At the r²SCAN level, Ba₂Zn₄Ge₃Bi (space group P4̄m2) shows a plasma frequency of 4.71 eV, a rms Fermi velocity of 9.79 ×10⁵ m/s, a resistivity times mean free path of 24.0 ×10⁻¹⁶ Ω m², a lowest plasma frequency of 1.19 eV, a highest plasma frequency of 5.71 eV and a resistivity times mean free path along best axis of 16.6 ×10⁻¹⁶ Ω m².
At the r²SCAN level, La5Ag4Ga (space group P4/mmm) shows a plasma frequency of 3.71 eV, a rms Fermi velocity of 4.31 ×10⁵ m/s, a resistivity times mean free path of 17.0 ×10⁻¹⁶ Ω m², a lowest plasma frequency of 3.14 eV, a highest plasma frequency of 3.97 eV and a resistivity times mean free path along best axis of 15.4 ×10⁻¹⁶ Ω m².
According to r²SCAN, ordered Ba₀.₆Ca₀.₄ (space group Cmcm) has a plasma frequency of 1.06 eV, a rms Fermi velocity of 2.19 ×10⁵ m/s, a resistivity times mean free path of 110 ×10⁻¹⁶ Ω m², a lowest plasma frequency of 0.64 eV, a highest plasma frequency of 1.59 eV and a resistivity times mean free path along best axis of 52.7 ×10⁻¹⁶ Ω m².
According to r2SCAN+rVV10, Ba₆ZnN₂ (barium zinc nitride) (space group C2/m) has a plasma frequency of 0.66 eV, a rms Fermi velocity of 1.58 ×10⁵ m/s, a resistivity times mean free path of 196 ×10⁻¹⁶ Ω m², a lowest plasma frequency of 0.38 eV, a highest plasma frequency of 0.77 eV and a resistivity times mean free path along best axis of 145 ×10⁻¹⁶ Ω m².
At the r²SCAN level, Y₆Rh₅Ir intermetallic (space group Cmmm) shows a plasma frequency of 3.92 eV, a rms Fermi velocity of 5.20 ×10⁵ m/s, a resistivity times mean free path of 18.5 ×10⁻¹⁶ Ω m², a lowest plasma frequency of 3.69 eV, a highest plasma frequency of 4.07 eV and a resistivity times mean free path along best axis of 17.4 ×10⁻¹⁶ Ω m².
At the r²SCAN level, Ni₂AgGa₂ intermetallic (space group P4/mbm) shows a plasma frequency of 5.19 eV, a rms Fermi velocity of 5.43 ×10⁵ m/s, a resistivity times mean free path of 11.9 ×10⁻¹⁶ Ω m², a lowest plasma frequency of 4.90 eV, a highest plasma frequency of 5.73 eV and a resistivity times mean free path along best axis of 7.63 ×10⁻¹⁶ Ω m².
At the r²SCAN level, Co₅Pt intermetallic (space group P6̄2m) shows a plasma frequency of 5.90 eV, a rms Fermi velocity of 4.30 ×10⁵ m/s, a resistivity times mean free path of 7.93 ×10⁻¹⁶ Ω m², a lowest plasma frequency of 5.72 eV, a highest plasma frequency of 5.99 eV and a resistivity times mean free path along best axis of 6.48 ×10⁻¹⁶ Ω m².
At the r²SCAN level, MgZrRhIr intermetallic (space group F4̄3m) shows a plasma frequency of 2.61 eV, a rms Fermi velocity of 5.06 ×10⁵ m/s and a resistivity times mean free path of 39.4 ×10⁻¹⁶ Ω m².
At the r²SCAN level, YIrP (yttrium iridium phosphide) (space group P6₃/mmc) shows a plasma frequency of 5.60 eV, a rms Fermi velocity of 6.40 ×10⁵ m/s, a resistivity times mean free path of 10.7 ×10⁻¹⁶ Ω m², a lowest plasma frequency of 3.16 eV, a highest plasma frequency of 6.48 eV and a resistivity times mean free path along best axis of 8.22 ×10⁻¹⁶ Ω m².
At the r²SCAN level, Sc₂PtAl₃ intermetallic (space group R3̄m) shows a plasma frequency of 4.32 eV, a rms Fermi velocity of 4.42 ×10⁵ m/s, a resistivity times mean free path of 12.3 ×10⁻¹⁶ Ω m², a lowest plasma frequency of 4.10 eV, a highest plasma frequency of 4.73 eV and a resistivity times mean free path along best axis of 9.89 ×10⁻¹⁶ Ω m².
At the r²SCAN level, Au₅Zn₂ intermetallic (space group Ibam) shows a plasma frequency of 5.95 eV, a rms Fermi velocity of 9.64 ×10⁵ m/s, a resistivity times mean free path of 14.4 ×10⁻¹⁶ Ω m², a lowest plasma frequency of 5.26 eV, a highest plasma frequency of 6.34 eV and a resistivity times mean free path along best axis of 13.2 ×10⁻¹⁶ Ω m².
According to r²SCAN, Pd₅CuZn₄ intermetallic (space group P4/mmm) has a plasma frequency of 6.15 eV, a rms Fermi velocity of 8.44 ×10⁵ m/s, a resistivity times mean free path of 11.7 ×10⁻¹⁶ Ω m², a lowest plasma frequency of 5.22 eV, a highest plasma frequency of 6.56 eV and a resistivity times mean free path along best axis of 9.82 ×10⁻¹⁶ Ω m².
According to r²SCAN, Al₃Ir₂NiTi₂Sc (space group Amm2) has a plasma frequency of 2.31 eV, a rms Fermi velocity of 2.22 ×10⁵ m/s, a resistivity times mean free path of 22.0 ×10⁻¹⁶ Ω m², a lowest plasma frequency of 1.70 eV, a highest plasma frequency of 2.81 eV and a resistivity times mean free path along best axis of 16.3 ×10⁻¹⁶ Ω m².
At the r²SCAN level, Sr₂RhAl₂ intermetallic (space group R3̄m) shows a plasma frequency of 3.28 eV, a rms Fermi velocity of 5.87 ×10⁵ m/s, a resistivity times mean free path of 31.4 ×10⁻¹⁶ Ω m², a lowest plasma frequency of 0.82 eV, a highest plasma frequency of 3.97 eV and a resistivity times mean free path along best axis of 22.1 ×10⁻¹⁶ Ω m².
At the r²SCAN level, V₅Rh₄Pd intermetallic (space group P4/mmm) shows a plasma frequency of 5.10 eV, a rms Fermi velocity of 3.91 ×10⁵ m/s, a resistivity times mean free path of 8.01 ×10⁻¹⁶ Ω m², a lowest plasma frequency of 4.40 eV, a highest plasma frequency of 5.42 eV and a resistivity times mean free path along best axis of 6.87 ×10⁻¹⁶ Ω m².
According to r²SCAN, ScZnGe (scandium zinc germanide) (space group P6₃/mmc) has a plasma frequency of 2.49 eV, a rms Fermi velocity of 4.95 ×10⁵ m/s, a resistivity times mean free path of 40.1 ×10⁻¹⁶ Ω m², a lowest plasma frequency of 1.90 eV, a highest plasma frequency of 2.74 eV and a resistivity times mean free path along best axis of 33.3 ×10⁻¹⁶ Ω m².